Simulation summary

With r2SCAN (on a learned potential's structures, which DFT didn't relax again where its forces were small, with any size correction from that potential's own relaxations), we obtain for monoclinic Lu$_4$N$_2$S$_3$ in C2/m, no. 12 (ion: Cu, by: interstitial, directions: 1) a migration barrier for interstitial Cu along the easiest path of 0.863 eV.